## NaTl<sub>2</sub>YCl<sub>6</sub> in Fm-3m
r²SCAN+rVV10 results
net magnetisation per formula unit: 0.00 μ_B

## Cs<sub>4</sub>Rb<sub>2</sub>Cr<sub>2</sub>O<sub>7</sub> in P2<sub>1</sub>/c
PBE+U results
net magnetic moment: 0.00 μB/formula unit

## FePtNi<sub>6</sub> in P4/mmm
GGA-PBEsol results
total spin moment: 6.62 μB per formula unit

## In<sub>4</sub>GaN<sub>5</sub> in Cmc2<sub>1</sub>
r²SCAN+rVV10 results
net moment: 0.00 μB/formula unit

## MoBe in Pm-3m
r²SCAN results
total magnetic moment per formula unit: 0.00 μB

## ilmenite CoTiO<sub>3</sub>
BLYP results
remark: other calculations of this phase find no net moment
total spin moment: 3.0 μB/formula unit

## MnFeCoSn in Pmmm
optB88-vdW results
remark: another spin order may be lower
net moment: 5.86 μB/formula unit

## Ir<sub>3</sub>Zn<sub>2</sub>Ge in P-3m1
r²SCAN results
total spin moment: 0.00 μB per formula unit

## NiMnF6 in R-3
HSE results
magnetic moment per formula unit: 5.00 μB

## CrCo<sub>8</sub> in I4/mmm
r²SCAN results
remark: another spin order may be lower
net magnetic moment: 17.19 μB/formula unit

## B20 MnSi
GGA-PBE results
total magnetic moment: 0.94 μB per formula unit

## cubic SrTaO<sub>3</sub>
r²SCAN results
total magnetic moment per formula unit: 0.00 μB

## Ti3Sn2O10 in Cmm2
r²SCAN+rVV10 results
total spin moment: 0.00 μB per formula unit

## Ca<sub>2</sub>VMoN<sub>4</sub> in P6<sub>3</sub>/mmc
r²SCAN results
remark: the magnetic order is undecided
net magnetic moment: 1.05 μB/formula unit

## La<sub>4</sub>Zr<sub>3</sub>TiBi<sub>2</sub>Sb<sub>2</sub> in C2
r²SCAN results
remark: doubtful; another spin order may be lower
magnetic moment per formula unit: 4.38 μB

## EuPtTiTe<sub>5</sub> in Cmc2<sub>1</sub>
r²SCAN results
remark: the magnetic order is undecided
magnetic moment: 7.07 μB/formula unit

## Ca2NH in Fd-3m
r²SCAN results
net magnetisation per formula unit: 0.00 μ_B

## Fe3NiAs4 in Pm
r²SCAN results
total spin moment: 1.88 μB per formula unit

## RbLiSO<sub>4</sub> in Pna2<sub>1</sub>
PBE0 results
total spin moment per formula unit: 0.00 μB

## BaPa<sub>2</sub>O<sub>6</sub> in R-3m
r²SCAN results
net moment: 0.00 μB/formula unit

## Ca<sub>2</sub>Si<sub>5</sub>N<sub>8</sub> in Cc
r²SCAN results
net magnetic moment: 0.00 μB/formula unit

## α-Fe<sub>2</sub>O<sub>3</sub>
TPSS results
remark: other calculations of this phase find no net moment
magnetic moment: 8.40 μB/formula unit

## CsScP<sub>2</sub>O<sub>7</sub> in P312
r²SCAN results
total spin moment per formula unit: 0.00 μB

## Zr<sub>2</sub>Nb<sub>3</sub>MoB<sub>12</sub> in P6/mmm
r²SCAN results
total spin moment per formula unit: 0.00 μB

## Y<sub>3</sub>MgOs<sub>2</sub>Ir<sub>2</sub> in P4/mmm
r²SCAN results
remark: the magnetic order is undecided
net magnetic moment: 0.00 μB per formula unit

## CsPrMnTe<sub>3</sub> in Cmcm
r²SCAN+rVV10 results
remark: 4f moments left out
magnetic moment per formula unit: 0.00 μB

## BaCuF4 in Cmc21
r²SCAN+rVV10 results
magnetic moment: 0.00 μB/formula unit

## Sr<sub>3</sub>Ni<sub>2</sub>Al<sub>9</sub> in Immm
r²SCAN+rVV10 results
magnetic moment per formula unit: 0.00 μB

## CeScSi in I4/mmm
r²SCAN results
net magnetisation per formula unit: 2.05 μ_B

## Li3SnF6 in R-3
r²SCAN+rVV10 results
magnetic moment per formula unit: 0.00 μB

## TiOF in P4/mmm
r²SCAN+rVV10 results
remark: the magnetic order is undecided
magnetic moment per formula unit: 0.00 μB

## Hf<sub>4</sub>Co<sub>2</sub>AsP in Pm
r²SCAN results
magnetic moment: 0.00 μB/formula unit